Within r2SCAN+U shifted to the HSE06 gap, Sr3LaCr2O8 [Amm2] is found to have a n(0) of 2.29, an electronic part of the relative permittivity (εel) of 5.24, a static electronic birefringence of 0.522, a birefringence at a wavelength of 589 nm of 0.097, a direct absorption onset at α = 1 μm⁻¹ of 1.98 eV and a calculated offset of the absorption onset above the band gap of 0.08 eV.